First-principles data

Be3Cd4S6Se in R3m by PET-OMat-S+D3(BJ) (machine-learned potential) → elastic constant C44 18.28 GPa, Poisson's ratio (Voigt–Reuss–Hill average) 0.344, polycrystalline longitudinal elastic wave velocity v_l 4.673 km s⁻¹, polycrystalline transverse sound velocity 2.276 km s⁻¹, Debye temperature derived from elastic moduli 278.6 K
Co3FeNi3 in R3m by MACE-MPA-0 (machine-learned potential) → elastic constant C44 79.00 GPa, Poisson's ratio (Voigt–Reuss–Hill average) 0.295, polycrystalline longitudinal elastic wave velocity v_l 5.997 km s⁻¹, polycrystalline transverse sound velocity 3.233 km s⁻¹, Debye temperature derived from elastic moduli 481.5 K
LiO4Rb2Tc in I-4 by MACE-MPA-0 (machine-learned potential) → elastic constant C44 18.94 GPa, Poisson's ratio (Voigt–Reuss–Hill average) 0.281, polycrystalline longitudinal elastic wave velocity v_l 3.730 km s⁻¹, polycrystalline transverse sound velocity 2.058 km s⁻¹, Debye temperature derived from elastic moduli 261.5 K
CaCo2PbSi in I4mm by MACE-MPA-0 (machine-learned potential) → elastic constant C44 43.34 GPa, Poisson's ratio (Voigt–Reuss–Hill average) 0.264, polycrystalline longitudinal elastic wave velocity v_l 3.867 km s⁻¹, polycrystalline transverse sound velocity 2.191 km s⁻¹, Debye temperature derived from elastic moduli 275.7 K
AgCoSn6 in R-3 by PET-OMat-S (machine-learned potential) → elastic constant C44 21.05 GPa, Poisson's ratio (Voigt–Reuss–Hill average) 0.363, polycrystalline longitudinal elastic wave velocity v_l 3.062 km s⁻¹, polycrystalline transverse sound velocity 1.419 km s⁻¹, Debye temperature derived from elastic moduli 163.2 K
NbRuTa in I4mm by PET-MAD-S 1.6 (machine-learned potential) → elastic constant C44 106.7 GPa, Poisson's ratio (Voigt–Reuss–Hill average) 0.296
YScAuAg in F-43m by PBEsol → elastic constant C44 25.59 GPa, Poisson's ratio (Voigt–Reuss–Hill average) 0.380, polycrystalline longitudinal elastic wave velocity v_l 3.817 km s⁻¹, polycrystalline transverse sound velocity 1.680 km s⁻¹, Debye temperature derived from elastic moduli 205.0 K
Al5Mn in P-62m by PBEsol → elastic constant C44 64.63 GPa, Poisson's ratio (Voigt–Reuss–Hill average) 0.274, polycrystalline longitudinal elastic wave velocity v_l 7.450 km s⁻¹, polycrystalline transverse sound velocity 4.158 km s⁻¹, Debye temperature derived from elastic moduli 570.2 K
AlCo4W in P-3m1 by EAM (force field) → elastic constant C44 43.32 GPa, Poisson's ratio (Voigt–Reuss–Hill average) 0.342, polycrystalline longitudinal elastic wave velocity v_l 5.053 km s⁻¹, polycrystalline transverse sound velocity 2.478 km s⁻¹, Debye temperature derived from elastic moduli 351.4 K
AgBrI3Na3 in Pm-3m by HSE06 → elastic constant C44 8.50 GPa, Poisson's ratio (Voigt–Reuss–Hill average) 0.295, polycrystalline longitudinal elastic wave velocity v_l 2.822 km s⁻¹, polycrystalline transverse sound velocity 1.521 km s⁻¹, Debye temperature derived from elastic moduli 161.0 K
Co2Cu2MoTi3 in P4mm by EAM (force field) → elastic constant C44 79.03 GPa, Poisson's ratio (Voigt–Reuss–Hill average) 0.350, polycrystalline longitudinal elastic wave velocity v_l 5.105 km s⁻¹, polycrystalline transverse sound velocity 2.455 km s⁻¹, Debye temperature derived from elastic moduli 337.7 K
HfTi3Zn2 in P-3m1 by MACE-MPA-0 (machine-learned potential) → elastic constant C44 55.91 GPa, Poisson's ratio (Voigt–Reuss–Hill average) 0.275, polycrystalline longitudinal elastic wave velocity v_l 5.120 km s⁻¹, polycrystalline transverse sound velocity 2.850 km s⁻¹, Debye temperature derived from elastic moduli 367.7 K
Ni2SiTi in P63/mmc by PET-OMat-S (machine-learned potential) → elastic constant C44 85.28 GPa, Poisson's ratio (Voigt–Reuss–Hill average) 0.282, polycrystalline longitudinal elastic wave velocity v_l 6.987 km s⁻¹, polycrystalline transverse sound velocity 3.851 km s⁻¹, Debye temperature derived from elastic moduli 549.5 K
AlBGa3N5 in R3m by PBEsol (remark: doubtful: the cell is unstable against strain in DFT) → elastic constant C44 92.69 GPa, Poisson's ratio (Voigt–Reuss–Hill average) 0.368, Vickers hardness predicted by an empirical model 9.069 GPa
Ni5Ag4 in I4/mmm by EAM (force field) → elastic constant C44 53.90 GPa, Poisson's ratio (Voigt–Reuss–Hill average) 0.379, polycrystalline longitudinal elastic wave velocity v_l 4.133 km s⁻¹, polycrystalline transverse sound velocity 1.827 km s⁻¹, Debye temperature derived from elastic moduli 253.5 K
PdIn5 in P4/mmm by PET-OMat-S (machine-learned potential) → elastic constant C44 10.63 GPa, Poisson's ratio (Voigt–Reuss–Hill average) 0.329, polycrystalline longitudinal elastic wave velocity v_l 2.643 km s⁻¹, polycrystalline transverse sound velocity 1.334 km s⁻¹, Debye temperature derived from elastic moduli 148.7 K
C4HfSi3 in P-4m2 by GFN1-xTB (tight binding) (remark: doubtful: the cell is unstable against strain in DFT) → elastic constant C44 27.24 GPa, Poisson's ratio (Voigt–Reuss–Hill average) 0.354, polycrystalline longitudinal elastic wave velocity v_l 6.792 km s⁻¹, polycrystalline transverse sound velocity 3.226 km s⁻¹, Debye temperature derived from elastic moduli 465.6 K
V2Ga in I4/mmm by PET-OMAD-S (machine-learned potential) → elastic constant C44 80.95 GPa, Poisson's ratio (Voigt–Reuss–Hill average) 0.322, polycrystalline longitudinal elastic wave velocity v_l 5.873 km s⁻¹, polycrystalline transverse sound velocity 3.010 km s⁻¹, Debye temperature derived from elastic moduli 421.5 K
Mg2NSc in R-3m, fixed Mg2InN cell by PET-OMat-S (machine-learned potential) → elastic constant C44 23.06 GPa, Poisson's ratio (Voigt–Reuss–Hill average) 0.298, polycrystalline longitudinal elastic wave velocity v_l 6.595 km s⁻¹, polycrystalline transverse sound velocity 3.535 km s⁻¹, Debye temperature derived from elastic moduli 454.4 K
Hf2ReRh in P4/mmm, fixed Hf2MnRh cell by PET-OMat-S (machine-learned potential) → elastic constant C44 95.60 GPa, Poisson's ratio (Voigt–Reuss–Hill average) 0.319, polycrystalline longitudinal elastic wave velocity v_l 4.823 km s⁻¹, polycrystalline transverse sound velocity 2.485 km s⁻¹, Debye temperature derived from elastic moduli 325.7 K
AgGaO4Zn2 in I-42m by SevenNet-0 (machine-learned potential) → elastic constant C44 38.89 GPa, Poisson's ratio (Voigt–Reuss–Hill average) 0.389, polycrystalline longitudinal elastic wave velocity v_l 5.155 km s⁻¹, polycrystalline transverse sound velocity 2.198 km s⁻¹, Debye temperature derived from elastic moduli 312.9 K
Ag2CdCl6Ge in R3 by MACE-MPA-0 (machine-learned potential) → elastic constant C44 7.33 GPa, Poisson's ratio (Voigt–Reuss–Hill average) 0.398, polycrystalline longitudinal elastic wave velocity v_l 3.433 km s⁻¹, polycrystalline transverse sound velocity 1.412 km s⁻¹, Debye temperature derived from elastic moduli 162.1 K
Fe11Si5 in Pm-3m by PBEsol → elastic constant C44 167.2 GPa, largest on-site spin moment 2.561 μB, Poisson's ratio (Voigt–Reuss–Hill average) 0.290, polycrystalline longitudinal elastic wave velocity v_l 7.547 km s⁻¹, polycrystalline transverse sound velocity 4.101 km s⁻¹, Debye temperature derived from elastic moduli 623.9 K
Cu3PSe4 (copper selenophosphate) in I-42m by vdW-DF → elastic constant C44 25.84 GPa, Poisson's ratio (Voigt–Reuss–Hill average) 0.337, polycrystalline longitudinal elastic wave velocity v_l 3.982 km s⁻¹, polycrystalline transverse sound velocity 1.974 km s⁻¹, Debye temperature derived from elastic moduli 230.5 K
Cs2CdZrO4 in I-4 by MACE-MPA-0 (machine-learned potential) → elastic constant C44 6.52 GPa, Poisson's ratio (Voigt–Reuss–Hill average) 0.376, polycrystalline longitudinal elastic wave velocity v_l 2.973 km s⁻¹, polycrystalline transverse sound velocity 1.327 km s⁻¹, Debye temperature derived from elastic moduli 155.9 K
BeGeHgS4 in I-4 by SevenNet-0 (machine-learned potential) → elastic constant C44 27.20 GPa, Poisson's ratio (Voigt–Reuss–Hill average) 0.295, polycrystalline longitudinal elastic wave velocity v_l 3.870 km s⁻¹, polycrystalline transverse sound velocity 2.086 km s⁻¹, Debye temperature derived from elastic moduli 248.8 K
BCaMg2N3 in I4/mmm by PET-OMAD-S (machine-learned potential) → elastic constant C44 26.31 GPa, Poisson's ratio (Voigt–Reuss–Hill average) 0.318, polycrystalline longitudinal elastic wave velocity v_l 7.573 km s⁻¹, polycrystalline transverse sound velocity 3.910 km s⁻¹, Debye temperature derived from elastic moduli 568.8 K
AgFe2IO6 in R3 by SevenNet-0 (machine-learned potential) → elastic constant C44 12.96 GPa, Poisson's ratio (Voigt–Reuss–Hill average) 0.351, polycrystalline longitudinal elastic wave velocity v_l 4.262 km s⁻¹, polycrystalline transverse sound velocity 2.040 km s⁻¹, Debye temperature derived from elastic moduli 293.2 K
ordered Ge0.5Si3.5C in R3m by SevenNet-0 (machine-learned potential) → elastic constant C44 47.40 GPa, Poisson's ratio (Voigt–Reuss–Hill average) 0.313, Vickers hardness predicted by an empirical model 6.616 GPa, polycrystalline longitudinal elastic wave velocity v_l 7.323 km s⁻¹, polycrystalline transverse sound velocity 3.819 km s⁻¹, Debye temperature derived from elastic moduli 502.7 K
In4BAs4Sb in R3m by PET-MAD-S 1.6 (machine-learned potential) → elastic constant C44 24.36 GPa, Poisson's ratio (Voigt–Reuss–Hill average) 0.331, Vickers hardness predicted by an empirical model 3.236 GPa, polycrystalline longitudinal elastic wave velocity v_l 3.910 km s⁻¹, polycrystalline transverse sound velocity 1.965 km s⁻¹, Debye temperature derived from elastic moduli 219.6 K
Al4Rh in I4/m by MACE-MPA-0 (machine-learned potential) → elastic constant C44 24.21 GPa, max. Γ phonon freq. (computed cell) 332.5 cm-1, Poisson's ratio (Voigt–Reuss–Hill average) 0.380, polycrystalline longitudinal elastic wave velocity v_l 6.076 km s⁻¹, polycrystalline transverse sound velocity 2.678 km s⁻¹, Debye temperature derived from elastic moduli 365.9 K
Ta2W2Co in I4/mmm by EAM (force field) (remark: not the ground state) → elastic constant C44 105.4 GPa, Poisson's ratio (Voigt–Reuss–Hill average) 0.312, polycrystalline longitudinal elastic wave velocity v_l 4.362 km s⁻¹, polycrystalline transverse sound velocity 2.280 km s⁻¹, Debye temperature derived from elastic moduli 303.5 K